{"formula": "monoclinic Cu2GeS3(11-1) slab", "case": "terminated by 2 S over 2 Cu, from the bulk band edges", "xc": "DFT (r2SCAN)", "surface ionization energy [eV]": 5.01}
{"formula": "TaInBaO5", "case": "slab model of the (110) surface, about 11 Å thick (on the ordered crystal's own axes), with Pb for the outermost Ba", "xc": "DFT (r2SCAN)", "ionization potential [eV]": 6.64}
{"formula": "NaLiSrSiO4", "sg": "I-4", "case": "(100) surface", "xc": "DFT (r2SCAN)", "surface ionization energy [eV]": 4.97}
{"formula": "Rh2O3(II)-type Al2O3(001) slab", "case": "terminated by half a plane of O over O and Al, from the bulk band edges", "xc": "DFT (r2SCAN)", "surface ionization energy [eV]": 8.45}